NaBaBi (space group #189), temperature: 300 K / r2SCAN+rVV10 / lattice thermal conductivity: 2.0 W/(m K) / isotopically pure lattice thermal conductivity: 2.0 W/(m K) / lattice thermal conductivity in 100 nm grains: 1.4 W/(m K) / lattice thermal diffusivity: 1.8 mm²/s / isochoric heat capacity: 1.11 MJ/(m³ K) / heat capacity weighted anharmonic linewidth percent of frequency: 1.5
amorphous Al67Hf27La6 oxide / r2SCAN (remark: a learned potential made the glass) / static dielectric constant: 12.574
SrLaCoMnO6 (space group Cm) / r2SCAN+U / density: 6.32 g/cm³
Ca2Ir2Si (space group C2/c) / r2SCAN with spin–orbit coupling (remark: The undoped crystal's own electrons and holes change the coefficient by 10 μV/K or more up to 10²¹ per cm³ at 300 K, up to 10²¹ at 600 K and up to 10²¹ at 900 K, and the second set's often at heavier doping and lower temperature too. Those values, of which some even have their sign reversed, hang on the overlap, and on giving electrons and holes the same relaxation time. HSE06 gives these bands no gap) / undoped conductivity over relaxation time (best conducting, 300 K): 210 ×10¹⁸ per Ω m s / undoped conductivity over relaxation time (best conducting, 600 K): 210 ×10¹⁸ per Ω m s / undoped conductivity over relaxation time (best conducting, 900 K): 200 ×10¹⁸ per Ω m s / undoped conductivity over relaxation time (second, 300 K): 55 ×10¹⁸ per Ω m s / undoped conductivity over relaxation time (second, 600 K): 57 ×10¹⁸ per Ω m s / undoped conductivity over relaxation time (second, 900 K): 60 ×10¹⁸ per Ω m s
TiWCo4 (space group #216) / r2SCAN / energy of formation: -0.02 eV/atom
Ti4VN4 (space group I4/m) / r2SCAN / volume: 10.3 Å³/atom
Y8P4Se3S (space group #166) / r2SCAN / states at the Fermi level: 0.35 per eV per atom
CaRh3Ga2 (space group P6/mmm) / MS1 / volume: 17.1 Å³/atom
Lu6Cu23 (space group #225) / r2SCAN / plasma frequency: 3.95 eV / rms Fermi velocity: 3.97 ×10⁵ m/s / resistivity times mean free path: 13.6 ×10⁻¹⁶ Ω m²
V2GaSn2 (space group Cmce) / r2SCAN / interband ε2 (3 eV): 19 / interband ε2 (5 eV): 16
KBa6SrBi3Te3 (space group #146) / r2SCAN+rVV10 / energy of formation: -1.51 eV/atom
NbNiIn (space group #107) / r2SCAN / quadrupole coupling size (Ni): 7.73 MHz / highest NQR line (Ni): 3.87 MHz / field gradient Vzz (In): -7.79 ×10²¹ V/m² / field gradient's asymmetry (In): 0.00 / quadrupole coupling size (In): 145 MHz / highest NQR line (In): 24.2 MHz